* ScPd$_{2}$Au$_{2}$ in C2/m: r2SCAN energy above hull 49 meV/atom, cohesive energy 4.47 eV/atom, states at Fermi level 0.45 per eV per atom, unenhanced Sommerfeld coefficient 5.25 mJ/(mol K²), density 12.93 g/cm³, formation energy with spin-orbit coupling -0.662 eV/atom
* thallium tetrafluoroaluminate (TlAlF4) in C2/c: r2SCAN isochoric heat capacity (50 K) 34.8 J/(mol K), isochoric heat capacity (100 K) 63.6 J/(mol K), isochoric heat capacity (200 K) 102.6 J/(mol K), isochoric heat capacity (298 K) 122.4 J/(mol K), isochoric heat capacity (600 K) 141.6 J/(mol K), isochoric heat capacity (1000 K) 146.4 J/(mol K)